First-principles data

formula, space group, method, result
AgAl5Se8, "P-42m, #111", GW (G0W0 from r²SCAN), calculated min. direct gap 3.11 eV; quasiparticle weight at the valence band maximum 0.78; quasiparticle renormalization factor Z at the CBM 0.81; calculated SOC-corrected band gap 2.78 eV; calculated spin-orbit-corrected direct band-gap energy 3.07 eV
Ba2ZnN2, I4/mmm, HSE06 hybrid DFT, calculated min. direct gap 1.34 eV; calculated SOC-corrected band gap 1.21 eV